DFT results

ZnTe (P6422), -2.4% biaxial strain in the (11-20) plane by DD-r²SCANH -> computed smallest direct gap 1.333 eV [expt.: unstrained ZnTe (cubic, F-43m): band gap 2.26 eV (300 K)]
CdPbS$_2$ (R$\bar{3}$m, No. 166) by GW (G0W0@PBEsol) -> computed smallest direct gap 1.623 eV